Simulation summary

r²SCAN predicts that orthorhombic PdHgLi2F8 in Cmmm, orthorhombic has an electron effective mass along c of 5.5 mₑ.

r²SCAN predicts that Li4PbCrO6 in C2 has an electron m* (∥ b) of 14 mₑ and an electron mass in a direction 7° away from the perpendicular to the b–c plane of 45 mₑ.

r²SCAN+rVV10 predicts that triclinic C9H5ClN2OS in P-1, triclinic has an electron effective mass at 12° from [1−11] of 4.0 mₑ, an electron mass in a direction 24° away from the perpendicular to the b–c plane of 4.4 mₑ and an electron effective mass at 8° from [011] of 11 mₑ.

r²SCAN+rVV10 predicts that rhombohedral InTmRb2I6 in R-3, rhombohedral has a m_e* in the ab plane of 0.66 mₑ and an electron effective mass along c of 1.1 mₑ.

r²SCAN+rVV10 gives triclinic C32H30Fe2N4O2 in P-1, triclinic an electron effective mass along a direction 4° from [100] of 6.0 mₑ and an electron effective mass at 7° from [01−1] of 26 mₑ.

r²SCAN+rVV10 gives triclinic InAg2AsSe4 in P1, triclinic an electron mass 9° off the c-axis of 0.33 mₑ, an electron mass in a direction 12° away from the perpendicular to the b–c plane of 0.39 mₑ and a conduction-band effective mass 18° off the ac-plane normal of 0.46 mₑ.

r²SCAN+rVV10 predicts that triclinic Na2Mg(SO3)2·2H2O in P-1, triclinic has an electron effective mass at 6° from [1−11] of 0.84 mₑ, an electron effective mass at 7° from [1−1−1] of 1.0 mₑ and an electron mass in a direction 32° away from the perpendicular to the b–c plane of 3.1 mₑ.

r²SCAN+rVV10 predicts that tetragonal PbCs2Cl2F2 in I4/mmm, tetragonal has a m_e* in the ab plane of 0.54 mₑ and an electron effective mass along c of 1.1 mₑ.